First-principles data

compound; space group; theory; result
bilayer nickelate La326 (La3Ni2O6); -; DFT-r2SCAN; "energy above the ground-state hull 53 meV atom⁻¹; cohesion energy 6.25 eV per atom; density of states at the Fermi level 0.14 per eV per atom; bare Sommerfeld coefficient 3.6 mJ/(mol K²); density ρ 6.90 g cm⁻³"
Pt₅Rh₃; P4/mmm; DFT-r2SCAN; "energy above the ground-state hull 4 meV atom⁻¹; cohesion energy 5.62 eV per atom; density of states at the Fermi level 1.24 per eV per atom; bare Sommerfeld coefficient 23.44 mJ/(mol K²); density ρ 18.01 g cm⁻³; formation energy with SOC -0.024 eV per atom"
BaCr₅S₈; C2/m; DFT-r2SCAN; "energy above the ground-state hull 23 meV atom⁻¹; cohesion energy 4.31 eV per atom; density of states at the Fermi level 0.55 per eV per atom; bare Sommerfeld coefficient 18.2 mJ/(mol K²); density ρ 4.20 g cm⁻³"
Mn3O2F6; Pc; r²SCAN+U; "energy above the ground-state hull 63 meV atom⁻¹; density of states at the Fermi level 0.016 per eV per atom; bare Sommerfeld coefficient 0.4 mJ/(mol K²); density ρ 4.13 g cm⁻³"
Al₈MgNi₄; I4/mmm; DFT-r2SCAN; "energy above the ground-state hull 42 meV atom⁻¹; cohesion energy 4.23 eV per atom; density of states at the Fermi level 0.33 per eV per atom; bare Sommerfeld coefficient 10.0 mJ/(mol K²); density ρ 4.39 g cm⁻³"
BaSrLa2Ir; P4/mmm; DFT-r2SCAN; "energy above the ground-state hull 96 meV atom⁻¹; cohesion energy 4.08 eV per atom; density of states at the Fermi level 0.81 per eV per atom; bare Sommerfeld coefficient 9.55 mJ/(mol K²); density ρ 5.65 g cm⁻³; formation energy with SOC -0.302 eV per atom"
Ca₂LaSe₄Y; P2/m; r²SCAN+rVV10; "energy above the ground-state hull 46 meV atom⁻¹; cohesion energy 5.18 eV per atom; density of states at the Fermi level 0.40 per eV per atom; bare Sommerfeld coefficient 7.44 mJ/(mol K²); density ρ 5.04 g cm⁻³"
Am₂Cl₆Rb; P3̄1m; r²SCAN+rVV10; "energy above the ground-state hull 57 meV atom⁻¹; cohesion energy 4.00 eV per atom; density of states at the Fermi level 0.53 per eV per atom; bare Sommerfeld coefficient 11.34 mJ/(mol K²); density ρ 4.24 g cm⁻³; formation energy with SOC -2.444 eV per atom"
FeGa₃Zr₂; P6₃/mmc; DFT-r2SCAN; "energy above the ground-state hull 57 meV atom⁻¹; cohesion energy 4.61 eV per atom; density of states at the Fermi level 0.50 per eV per atom; bare Sommerfeld coefficient 7.14 mJ/(mol K²); density ρ 7.52 g cm⁻³"
CaRuIrGe2; I-4m2; DFT-r2SCAN; "energy above the ground-state hull 0.0 meV atom⁻¹; cohesion energy 5.32 eV per atom; density of states at the Fermi level 0.48 per eV per atom; bare Sommerfeld coefficient 5.60 mJ/(mol K²); density ρ 8.83 g cm⁻³; formation energy with SOC -0.662 eV per atom"
CeLiPu₂S₄; P2/m; DFT-r2SCAN; "energy above the ground-state hull 42 meV atom⁻¹; cohesion energy 5.08 eV per atom; density of states at the Fermi level 0.47 per eV per atom; bare Sommerfeld coefficient 8.88 mJ/(mol K²); density ρ 6.98 g cm⁻³; formation energy with SOC -2.066 eV per atom"
In₂MoO₈Te; Cmmm; DFT-r2SCAN; "energy above the ground-state hull 91 meV atom⁻¹; cohesion energy 4.62 eV per atom; density of states at the Fermi level 0.04 per eV per atom; bare Sommerfeld coefficient 1.1 mJ/(mol K²); density ρ 6.50 g cm⁻³; formation energy with SOC -1.663 eV per atom"